Computed values

| Crystal | Symmetry | Theory | Result |
|---|---|---|---|
| K2BaCd2H8 | R-3m | r²SCAN | unit cell volume (hexagonal axes, Z = 3) 642.3 Å³; volume per atom 16.47 Å³ |
| CaCd2Sb2 | P-3m1 | PBEsol | unit cell volume (5 atoms) 139.6 Å³; volume per atom 27.92 Å³ |
| Cu2Li2O6Te | C2/m | SevenNet-0 (machine-learned potential) | unit cell volume 250.1 Å³; number of atoms in the cell 22 |
| CdRu2Tm3 | P4/mmm | r²SCAN | unit cell volume 124.0 Å³; number of atoms in the cell 6 |
| Co2GeMn2Si | Pmc21 | r²SCAN | unit cell volume 149.9 Å³; number of formula units Z 2 |
| Mg6NiC3 | Ia-3 | r²SCAN | unit cell volume 1248 Å³; number of formula units Z 8; volume per atom 15.60 Å³ |
| δ-Al3Pd2 | P-3m1 | r²SCAN | unit cell volume (Z = 1) 79.47 Å³; volume per atom 15.89 Å³ |
| GeO4Zr | I-4m2 | SevenNet-l3i5 (machine-learned potential) | unit cell volume 156.1 Å³; number of atoms in the cell 12; volume per atom 13.01 Å³ |
| Ga8N | I4/mmm | SevenNet-0 (machine-learned potential) | unit cell volume 307.4 Å³; number of formula units Z 2 |
| Cu2S2SeSn | Cc | r²SCAN | unit cell volume 504.7 Å³; number of formula units Z 4 |
| anti-rutile NTi2 | - | r²SCAN | unit cell volume (6 atoms) 73.63 Å³ |
| Hf3Mg2N8Sc3 | C2/m | r²SCAN | unit cell volume 361.6 Å³; number of atoms in the cell 32; volume per atom 11.30 Å³ |